Calculated properties

## HgMg2S2Se in R3m
DFT-PBEsol results
unit cell volume (hexagonal axes, 18 atoms): 442.4 Å³

## PbSrHfS$_{4}$ (lead strontium hafnium sulfide) in Cmmm
HISS results
unit cell volume (Z = 4): 714.4 Å³

## Pt7Cu in Fm-3m
DFT-r2SCAN results
unit cell volume (Z = 4): 475.5 Å³

## BaMg2P2 in Pnma
DFT-HSE06 results
unit cell volume (Z = 4): 484.0 Å³

## Sr2Ag3Zn4Al in P-4m2
DFT-r2SCAN results
unit cell volume (10 atoms): 214.2 Å³

## ZnHg$_{3}$Te$_{4}$ (zinc mercury telluride) in Amm2
PET-OMat-S (machine-learned potential) results
unit cell volume: 560.4 Å³
number of formula units Z: 2
volume per atom: 35.02 Å³

## Gd3Pt2In3 in P-62m
DFT-PBEsol results
unit cell volume (Z = 1): 184.6 Å³
volume per atom: 23.07 Å³

## Ba4MgCuGe4O14 in P-4
MACE-MPA-0 (machine-learned potential) results
unit cell volume: 406.7 Å³
number of formula units Z: 1

## In$_{2}$AsP in P$\bar{4}$m2
DFT-r2SCAN results
unit cell volume: 108.4 Å³
number of formula units Z: 1

## δ-CsPbI3 in Pnma
revTPSS results
unit cell volume: 937.6 Å³
number of atoms in the cell: 20

## K$_{3}$LuBi$_{2}$O$_{8}$ (potassium lutetium bismuth oxide) in P$\bar{3}$m1
r2SCAN+D3(BJ)-ATM results
unit cell volume (Z = 1): 245.5 Å³

## Mo$_{2}$TeBr$_{5}$ in C2/m
r2SCAN+D4 results
unit cell volume: 918.7 Å³
number of formula units Z: 4

## intermetallic Sc$_{5}$Cu$_{4}$Al in P4/mmm
DFT-HSE06 results
unit cell volume: 178.4 Å³
number of atoms in the cell: 10

## magnesium germanium nitride in P3m1
DFT-PBEsol results
unit cell volume: 47.88 Å³
number of atoms in the cell: 4

## Ni2GeSi in Pmc21
DFT-PBEsol results
unit cell volume: 99.68 Å³
number of formula units Z: 2

## intermetallic MoCu$_{4}$Al$_{3}$ in P4/mmm
DFT (LDA) results
unit cell volume: 101.4 Å³
number of formula units Z: 1
volume per atom: 12.67 Å³

## AgHgSI in P2$_{1}$2$_{1}$2$_{1}$
r2SCAN+D3 results
unit cell volume: 493.0 Å³
number of formula units Z: 4

## SrCaSb in I4/mmm
r2SCAN+rVV10 results
unit cell volume: 409.0 Å³
number of formula units Z: 4

## Ga$_{2}$GeSe$_{4}$ in P$\bar{3}$m1
r2SCAN+D4 results
unit cell volume: 173.4 Å³
number of atoms in the cell: 7

## Pb7S2Se5 in R-3m
DFT-PBE results
unit cell volume (hexagonal axes, Z = 3): 1225 Å³

## Al$_{3}$Ga$_{3}$AsP$_{5}$ in Cm
GFN1-xTB (tight binding) results
unit cell volume: 528.5 Å³
number of atoms in the cell: 24

## Sc$_{2}$Fe$_{2}$N$_{3}$Cl$_{3}$ in P$\bar{6}$m2
SevenNet-l3i5 (machine-learned potential) results
remark: not the ground state
unit cell volume: 147.2 Å³
number of atoms in the cell: 10

## Cs2PrErSe4 in P2/m
r2SCAN+rVV10 results
unit cell volume (Z = 1): 264.0 Å³

## Lu$_{5}$Fe$_{15}$C$_{4}$ (lutetium iron carbide) in P4/mmm
DFT-PBE results
unit cell volume (24 atoms): 294.0 Å³
volume per atom: 12.25 Å³